Calculated properties

hexagonal Sc4InC2Sb (P-6m2)
functional: r2SCAN meta-GGA
spectral extent of optical hyperbolicity: 0.31 eV
interband ε2 averaged over 800–2500 nm: 24

BiTe (Fm-3m), +0.75% biaxial strain in the (001) plane
functional: WC
DOS within ~0.2 eV of EF: 0.773 states/eV per atom
⟨vF⟩: 11.99 10⁵ m/s
strain energy per atom: 1.479 meV atom⁻¹
average in-plane normal stress (+ tensile, − compressive): 1.031 GPa

CuMg2InS4 (I-42m), holes
functional: HSE06 + SOC
900 K Seebeck coefficient when doped to 1e+18 carriers per cubic centimeter: 816 μV/K
900 K Seebeck coefficient when doped to 1e+19 carriers per cubic centimeter: 617 μV/K
900 K Seebeck coefficient when doped to 1e+20 carriers per cubic centimeter: 419 μV/K
900 K Seebeck coefficient when doped to 1e+21 carriers per cubic centimeter: 224 μV/K

monoclinic Mo2VSe6 (Cm), 2D sheet, thickness 1 layer
functional: BEEF-vdW
surface electron affinity χ: 5.53 eV

InAs(110) [F-43m] on top of CdSe(110) [F-43m]
functional: r2SCAN+rVV10
remark: this method missed its lab check
conduction band lineup (InAs measured from CdSe): -0.19 eV

orthorhombic LuIrSi (Pnma)
functional: r2SCAN meta-GGA
real permittivity ε′ at 633 nm: 6.7
imaginary part of the relative permittivity at 633 nm: 13

orthorhombic ZnBeTe2 (Pmn2_1)
functional: r2SCAN+rVV10 shifted to the HSE06 gap
refractive index along the a axis at 589 nm: 2.85
nb(589 nm): 2.90
n (E ∥ c, λ = 589 nm): 2.86

Na3Ca3OsO8 (R-3m)
functional: r2SCAN meta-GGA
electron occupation of the 5d subshell per osmium atom: 4.9
occupied Os 5d band center relative to the valence band maximum: -6.32 eV
electron occupation of the 2p subshell per oxygen atom: 5.1
occupied O 2p band center relative to the valence band maximum: -2.95 eV

orthorhombic FeCo5Al3Si3 (Imm2)
functional: DFT-LDA
DOS within ~0.4 eV of EF: 0.538 states/eV per atom
degree of spin polarisation around EF: 17.79 %
maximum local spin moment: 0.540 μB

monoclinic K2CeSe3 (C2/m)
functional: HSE06 hybrid DFT
theoretical minimum direct band gap: 2.08 eV
theoretical band gap with SOC: 1.96 eV

c-TiS2
functional: HSE06 + SOC
intrinsic carrier conc. (T = 600 K): 3.6e+18 cm⁻³
intrinsic carrier conc. (T = 900 K): 1.6e+19 cm⁻³

pucherite (BiVO4)
functional: r2SCAN meta-GGA
Bi a-axis RMS displacement at 298 K: 0.093 Å
rms displacement u_rms of Bi along [010] at T = 298 K: 0.095 Å
root-mean-square displacement of bismuth along the c axis at 298 K: 0.103 Å
V a-axis RMS displacement at 298 K: 0.071 Å
rms displacement u_rms of V along [010] at T = 298 K: 0.078 Å
root-mean-square displacement of vanadium along the c axis at 298 K: 0.084 Å

Cu2CrS4 (P-42m), -2% biaxial strain in the (001) plane
functional: r2SCAN+rVV10
a-axis length: 5.103 Å
c lattice constant: 5.180 Å
density ρ: 3.784 g/cm3
mean distance to the closest neighbouring atom: 2.154 Å
minimum distance from Cr to its nearest neighbors: 2.124 Å
maximum distance from Cr to its first-shell neighbors: 2.124 Å

CuCr4TiSe8 (F-43m)
functional: HSE06 hybrid DFT
theoretical bandgap: 0.85 eV

tetragonal CaC2 (I4/mmm)
functional: revPBE
E_f: 0.01 eV/atom
lab value: formation enthalpy = -59.8 kJ/mol (C11, 298 K)

orthorhombic LaPtGa2Al (Imm2)
functional: DFT-LDA
V/N: 19.3 Å3/atom

Ni2Al2Ge2O9 (P-3c1), temperature: 300
functional: r2SCAN+U
remark: without scattering by spins
phonon thermal conductivity κph in the direction where it is highest, from the Boltzmann equation with r2SCAN+U at 300 K: 19.12 W m-1 K-1
r2SCAN+U BTE mean phonon thermal conductivity at 300 K neglecting phonon-isotope scattering: 16.69 W m-1 K-1
κL along a at 300 K (BTE, r2SCAN+U): 14.86 W m-1 K-1
r2SCAN+U phonon thermal conductivity in the b direction at 300 K from the Boltzmann transport equation: 14.86 W m-1 K-1
κph ∥ c (300 K, BTE, r2SCAN with Hubbard U): 19.12 W m-1 K-1

GeSe(100) [Pnma]/Li3Sb(110) [Fm-3m] stack
functional: r2SCAN+rVV10
ideal work of separation (W_sep): 0.60 J m⁻²
minimum interfacial distance: 2.60 Å
interfacial dipole shift: 0.03 eV

rhombohedral LaY2Cu2Al7 (R-3m), (0001) facet, half a layer of Al termination above Y
functional: r2SCAN meta-GGA
displacement of surface aluminum atoms away from the middle of the slab: -0.09 Å

cubic ordered Ga0.25Al0.75N (P-43m), N_i defect
functional: r2SCAN with HSE06 band edges
remark: further charges may be stable
(0/−) defect level above the top of the valence band: 3.34 eV
(0/−) defect level below the bottom of the conduction band: 1.29 eV

trigonal ScPd2In2 (P-3m1)
functional: r2SCAN meta-GGA
reflectance (λ = 450 nm): 49 %
reflectance (λ = 550 nm): 50 %
reflectance (λ = 633 nm): 53 %
reflectance (λ = 650 nm): 53 %

Ba8Mg2Au (C2/m)
functional: r2SCAN meta-GGA
plasma frequency: 1.41 eV
root-mean-square Fermi velocity: 2.15 ×10⁵ m/s
ρ·λ: 57.4 ×10⁻¹⁶ Ω m²
min. plasma freq.: 1.25 eV
largest intraband plasma frequency: 1.48 eV
ρλ along the most favorable axis: 51.0 ×10⁻¹⁶ Ω m²

Ta2N(10-10) [P-31m]/SnO2(100) [P4_2/mnm] stack, fit 2
functional: r2SCAN+rVV10
minimum interfacial distance: 1.88 Å
interfacial dipole shift: -1.77 eV

rhombohedral Zr5C3N2 (R-3m), neutral V_N defect, calculated in a cell of 40 atoms
functional: HSE06 hybrid DFT
DOS within ~0.4 eV of EF: 0.177 states/eV per atom